Computed values

Formula; Space group; System; Functional; Result
manganese cobalt silicide Mn2Co3Si; Cmmm; -; PBEsol+DMFT at 600 K with a fixed double counting, paramagnetic; "paramagnet's gap by DMFT 0.0 eV; largest instantaneous local moment along one axis by DMFT 3.66 μB; lasting local moment by DMFT 3.48 μB"
Mn-Pd compound Mn3Pd; P-4m2; -; PBEsol+DMFT at 600 K with a fixed double counting, paramagnetic; "paramagnet's gap by DMFT 0.0 eV; largest instantaneous local moment along one axis by DMFT 3.86 μB; paramagnet's largest lasting local moment along one axis by DMFT 3.70 μB"
titanium iron phosphide TiFeP; Pnma; double counting: fixed, bands: r2scan, kelvin: 600; r2SCAN+DMFT at 600 K with a fixed double counting, paramagnetic; paramagnet's gap by DMFT 0.0 eV
Ti-Mo compound TiMo; Cmmm; -; r2SCAN+DMFT at 600 K with a fixed double counting, paramagnetic; "paramagnet's gap by DMFT 0.0 eV; mass enhancement by DMFT 1.12; instantaneous local moment by DMFT 1.727 μB; lasting local moment by DMFT 0.14 μB"
Fe-Co-Ga compound Fe5CoGa2; Pbam; -; r2SCAN+DMFT at 600 K with a fixed double counting, paramagnetic; "paramagnet's gap by DMFT 0.0 eV; largest instantaneous local moment along one axis by DMFT 2.36 μB; paramagnet's largest lasting local moment along one axis by DMFT 1.85 μB"
Ni3Sn-type InTi3; -; double counting: fixed, bands: r2scan, kelvin: 600; r2SCAN+DMFT at 600 K with a fixed double counting, paramagnetic; "paramagnet's gap by DMFT 0.0 eV; mass enhancement by DMFT 1.28"
LaNiGe3; I4mm; -; PBEsol+DMFT at 600 K with a fixed double counting, paramagnetic; "paramagnet's gap by DMFT 0.0 eV; mass enhancement by DMFT 1.05; electronic heat capacity coefficient γ by DMFT, per formula unit 2.8 mJ/(mol K²); largest instantaneous local moment along one axis by DMFT 0.98 μB; paramagnet's largest lasting local moment along one axis by DMFT 0.02 μB"
La-Ti-Ir compound LaTi2Ir2; I4/mmm; -; PBEsol+DMFT at 600 K with a fixed double counting, paramagnetic; "paramagnet's gap by DMFT 0.0 eV; mass enhancement by DMFT 1.09; electronic heat capacity coefficient γ by DMFT, per formula unit 13.4 mJ/(mol K²); instantaneous local moment by DMFT 1.578 μB; lasting local moment by DMFT 0.12 μB"
Mn-Ru compound MnRu3; Pmmn; double counting: fixed, bands: pbesol, kelvin: 600; PBEsol+DMFT at 600 K with a fixed double counting, paramagnetic; "paramagnet's gap by DMFT 0.0 eV; mass enhancement by DMFT 1.61; electronic heat capacity coefficient γ by DMFT, per formula unit 14.6 mJ/(mol K²); paramagnet's largest lasting local moment along one axis by DMFT 1.03 μB; largest instantaneous local moment along one axis by DMFT 2.44 μB"
L12 Fe3Pd; Pm-3m; double counting: fixed, bands: r2scan, kelvin: 600; r2SCAN+DMFT at 600 K with a fixed double counting, paramagnetic; "paramagnet's gap by DMFT 0.0 eV; paramagnet's largest lasting local moment along one axis by DMFT 2.09 μB; largest instantaneous local moment along one axis by DMFT 2.54 μB"
sodium cobalt selenide NaCo2Se2; I4/mmm; double counting: fixed, bands: pbesol, kelvin: 600; PBEsol+DMFT at 600 K with a fixed double counting, paramagnetic; "paramagnet's gap by DMFT 0.0 eV; mass enhancement by DMFT 1.87; electronic heat capacity coefficient γ by DMFT, per formula unit 41.1 mJ/(mol K²); paramagnet's largest lasting local moment along one axis by DMFT 0.62 μB; largest instantaneous local moment along one axis by DMFT 1.56 μB"
V-Co-Rh-Sn compound VCoRhSn; F-43m; double counting: fixed, bands: r2scan, kelvin: 600; r2SCAN+DMFT at 600 K with a fixed double counting, paramagnetic; "paramagnet's gap by DMFT 0.0 eV; paramagnet's largest lasting local moment along one axis by DMFT 0.81 μB; largest instantaneous local moment along one axis by DMFT 1.89 μB"
V-Pd-Cu compound VPd2Cu; I4/mmm; double counting: fixed, bands: pbesol, kelvin: 600; PBEsol+DMFT at 600 K with a fixed double counting, paramagnetic; "paramagnet's gap by DMFT 0.0 eV; mass enhancement by DMFT 2.22; electronic heat capacity coefficient γ by DMFT, per formula unit 24.0 mJ/(mol K²); paramagnet's largest lasting local moment along one axis by DMFT 1.44 μB; largest instantaneous local moment along one axis by DMFT 2.35 μB"
TiTa7Fe4Ir6Sn8; R3m; -; r2SCAN+DMFT at 600 K with a fixed double counting, paramagnetic; "paramagnet's gap by DMFT 0.0 eV; largest instantaneous local moment along one axis by DMFT 1.89 μB; paramagnet's largest lasting local moment along one axis by DMFT 1.14 μB"
calcium chromium silicide CaCrSi; P4/nmm; double counting: fixed, bands: r2scan, kelvin: 600; r2SCAN+DMFT at 600 K with a fixed double counting, paramagnetic; "paramagnet's gap by DMFT 0.0 eV; largest instantaneous local moment along one axis by DMFT 3.41 μB"
Hf-Ni compound HfNi5; F-43m; -; PBEsol+DMFT at 600 K with a fixed double counting, paramagnetic; "paramagnet's gap by DMFT 0.0 eV; mass enhancement by DMFT 1.66; electronic heat capacity coefficient γ by DMFT, per formula unit 28.1 mJ/(mol K²); largest instantaneous local moment along one axis by DMFT 1.03 μB; paramagnet's largest lasting local moment along one axis by DMFT 0.31 μB"